First-principles data

TiFeGa [P-62m] / r²SCAN / first-neighbor distance r(Fe–Ga) 2.55 Å / first-neighbor distance r(Ti–Fe) 2.65 Å
Pb2SnS3 [Immm, No. 71], (010) biaxial strain, ε = +0.5% / PBEsol / average volume per atom 25 A^3/atom